r2SCAN+rVV10 run on CsYTe4 (space group P4/nbm, no. 125) finished: calculated direct band gap with SOC = 1.03 eV
r2SCAN+rVV10 run on BaTa2Se6 (space group P-31m) finished: calculated direct band gap with SOC = 1.22 eV
r2SCAN+rVV10 run on Hg2ZnBr6 (space group C2/c, no. 15) finished: calculated direct band gap with SOC = 2.34 eV
r2SCAN+rVV10 run on C10H2N4O8Pb3 (space group C2/c, no. 15) finished: calculated direct band gap with SOC = 3.34 eV
r2SCAN+rVV10 run on CsTlTeSe3 (space group Cmcm, no. 63) finished: calculated direct band gap with SOC = 0.11 eV
r2SCAN+rVV10 run on Rb2LiTaSe4 (space group Fddd, no. 70) finished: calculated direct band gap with SOC = 2.38 eV
r2SCAN+rVV10 run on TlZnInSe3 (space group P2_1/m, no. 11) finished: calculated direct band gap with SOC = 1.56 eV
r²SCAN run on BaCeAcN3 (space group P21/m) finished: calculated direct band gap with SOC = 0.95 eV